First-principles data

| Crystal | Symmetry | Functional | Result |
|---|---|---|---|
| IrZnF6 | R-3 | r2SCAN | elastic stiffness C11 59.8 GPa; elastic stiffness C12 11.6 GPa; elastic stiffness C13 36.7 GPa; elastic stiffness C33 91.3 GPa; elastic stiffness C44 39.3 GPa; elastic stiffness C14 -16.7 GPa |
| Hf2N | I41/amd | r2SCAN | modulus of elasticity in shear 98.7 GPa; elastic modulus (E) 253 GPa; lateral contraction ratio ν 0.28; calculated density 13.2 g cm⁻³; bulk modulus B 189 GPa; universal anisotropy index A^U 0.15 |